Computed values

trigonal SrSbAsO6 [No. 163]
functional: HSEsol
remark: doubtful: it includes the strain energy of another functional's geometry
energy relative to the P312 order: -1.619 meV/atom